Calculated properties

Li2GeN2 in I4/mmm by optB86b-vdW => cell volume V (Z = 2) 145.4 Å³